First-principles data

| formula | space group | functional | average Bader volume per Mg atom [Å^3] | average Bader volume per Pd atom [Å^3] | average Bader volume per Ga atom [Å^3] |
|---|---|---|---|---|---|
| Mg2PdGa | P63/mmc, No. 194 | r2SCAN meta-GGA | 7.0 | 35.5 | 22.2 |